At the r2SCAN+U and HSE06 level, rhombohedral Sc2HfVO6 in R3 shows a max. longitudinal piezo coefficient e of 0.28 C/m2, a maximum longitudinal piezoelectric strain constant of 1.7 pC/N, a largest shear component of the piezoelectric strain tensor of 3.1 pC/N, an absolute value of the hydrostatic piezoelectric modulus d_h of 0.1 pC/N, a largest longitudinal open-circuit electric field per unit uniaxial stress of 12.3 mV m/N and a max. coupling kt² of 0.2 %.

At the r2SCAN meta-GGA level, tetragonal Ba5Ge2Si in I4/mcm shows a product of resistivity and electron mean free path along the least favourable axis of 178 ×10⁻¹⁶ Ω m².

At the r2SCAN meta-GGA level, Ag2RuO4 in Pnma shows a formation energy per atom of -0.62 eV per atom.

According to r2SCAN meta-GGA, tetragonal FeGa2S4 in I-42m (remark: without LO-TO splitting) has a highest-frequency Γ mode without LO–TO splitting of 364 cm⁻¹.

According to HSE06 hybrid DFT, orthorhombic Sr2Ga2Se5 in Ima2 (at the lattice parameters of Sr2In2Se5) has a calculated band-gap energy of 0.60 eV.

According to r2SCAN+rVV10, rhombohedral Sn4GeTe4Se in R3m has an E_above_hull of 28 meV atom⁻¹, a cohesive energy per atom of 3.32 eV per atom, a crystallographic density D_x of 6.29 g/cm³ and a formation enthalpy with spin-orbit coupling of -0.241 eV per atom.

At the r2SCAN meta-GGA level, rhombohedral Sc3HfCo8 in R3m shows a DOS at E_F with SOC of 0.96 per eV per atom and an E_coh (SOC) of 4.86 eV per atom.

At the r2SCAN meta-GGA level, hexagonal NaLi2Ru6O12 in P-6 shows a Ru 4d PDOS at E_F (states/eV/Ru atom) of 0.78 and an O 2p PDOS at E_F (states/eV/O atom) of 0.15.

At the r2SCAN meta-GGA level, orthorhombic WMo2Fe in Cmm2 shows a DOS at E_F of 0.53 per eV per atom.

According to r2SCAN+rVV10, triclinic C18H12BrNO3 in P1 has a nearest-neighbour bond length d(C–H) of 1.08 Å, a nearest-neighbour bond length d(O–N) of 1.21 Å, a nearest-neighbour spacing d(C–C) of 1.37 Å, a nearest-neighbour bond length d(C–O) of 1.37 Å and a nearest-neighbour bond length d(C–Br) of 1.89 Å.

At the r2SCAN meta-GGA level, a neutral Si vacancy in Co2MnSi in P4/mmm (Si-rich) (remark: ends as Co on Si's site beside a vacancy of Co) shows an unrelaxed defect formation energy of 4.24 eV and a ΔM_tot of 2 μB.

At the r2SCAN meta-GGA level, tetragonal VCoRu2 in P4/mmm shows a formation energy per atom of -0.08 eV per atom.

According to r2SCAN meta-GGA, monoclinic Ba2PdIn2 in C2/m has an unscreened Drude plasma energy of 2.84 eV, a minimum unscreened plasma energy over polarizations of 1.75 eV, a lowest-energy plasmon of 9.38 eV, a −Re(ε)/Im(ε) at a wavelength of 633 nm of 0.33, an absorptance averaged over the solar spectrum in the opaque limit of 44 % and a VLT (10 nm film) of 41 %.

According to r2SCAN meta-GGA, tetragonal MgHgS2 in I-42d has a rigidity modulus of 17.7 GPa, an elastic modulus of 48.3 GPa, a Poisson ratio of 0.36, a crystallographic density D_x of 4.95 g/cm³, a bulk modulus B of 58.9 GPa and an A_U of 1.3.

According to r2SCAN+rVV10 with HSE06 band edges, R-3m RbErS2(0001) on P42/nmc HfO2(101) (remark: 4f levels left out) has a valence band offset ΔE_v (positive if lower in HfO2) of 5.49 eV and a conduction band offset ΔE_c (positive if lower in HfO2) of 2.35 eV.

According to Boltzmann equation in r2SCAN, monoclinic HoYO2(O2) in Cm (temperature: 300) has an average lattice thermal conductivity at 300 K (r2SCAN) of 15.4 W/m-K, a lowest directional κ_L at 300 K (r2SCAN, phonon BTE) of 12.79 W/m-K, a max-to-min anisotropy ratio of the phonon thermal conductivity at 300 K from r²SCAN BTE calculations of 1.34, an average phonon broadening relative to mode frequency at 300 K from the BTE with the r2SCAN functional of 1.31 % and a fraction of the phonon thermal conductivity carried by interband tunneling at 300 K (r2SCAN BTE) of 1.04 %.

At the r2SCAN meta-GGA level, LaMnN2 in Pmmn (at 600 K) shows a median phonon mean free path for heat conduction of 9.3 nm, a median group speed of heat-conducting phonon modes of 3.2 km s⁻¹ and a median lifetime of the phonons responsible for heat conduction of 3.3 ps.

At the r2SCAN meta-GGA level, tetragonal GeF3 in P42/mcm shows a nearest-neighbour bond length d(Ge–F) of 1.79 Å.

At the r2SCAN+rVV10 with HSE06 band edges level, Tb on Zn's site in ZnTe in F-43m (in the growth that favours it most) shows a defect formation energy at the valence band maximum (q = +1) of 0.65 eV, a defect formation energy at the valence band maximum (q = -1) of 4.71 eV, a defect formation energy at the valence band maximum (q = -2) of 7.52 eV and a defect formation energy at the valence band maximum (q = -3) of 10.02 eV.

According to r2SCAN meta-GGA, the (110) surface of Ce3Ga4Cl in I4/mcm (ending in Ce2Cl2 over Ce) has a WF of 2.34 eV.

According to r2SCAN+U, monoclinic CaUGe2O7 in C2 has an electron effective mass m_n* (density of states) of 13 m_0, an effective density of states at the conduction band edge at 300 K of 1.1e+21 per cm³, a CB1–CB2 separation within the CBM spin channel of 0.02 eV, an energy separation to the opposite-spin conduction band minimum of 0.31 eV, a hole eff. mass of 24 m_0 and a m_h* (DOS) of 10 m_0.

At the r2SCAN+rVV10 level, trigonal PbMg2Cl6 in P-31m shows a Pugh's ratio B/G of 2.51, a longitudinal wave speed c_L of 4.24 km s⁻¹, a shear wave velocity of 2.16 km s⁻¹, a mean sound speed of 2.42 km s⁻¹, a θ_Debye of 247 K and a minimum lattice thermal conductivity κ_min of 0.56 W/m-K.

At the r2SCAN meta-GGA level, cubic YVFe4 in F-43m shows a rigidity modulus of 58.4 GPa, an elastic modulus of 150 GPa, a Poisson ratio of 0.29, a crystallographic density D_x of 6.78 g/cm³, a bulk modulus B of 117 GPa and an A_U of 0.17.

According to HSE06+SOC, electrons in In2F3 in C2/m has a Seebeck coefficient S at T = 300 K and doping concentration 1e+18 cm⁻³ of -433 μV K⁻¹, a Seebeck coefficient S at T = 300 K and doping concentration 1e+19 cm⁻³ of -241 μV K⁻¹, a Seebeck coefficient S at T = 300 K and doping concentration 1e+20 cm⁻³ of -86 μV K⁻¹ and a Seebeck coefficient S at T = 300 K and doping concentration 1e+21 cm⁻³ of -23 μV K⁻¹.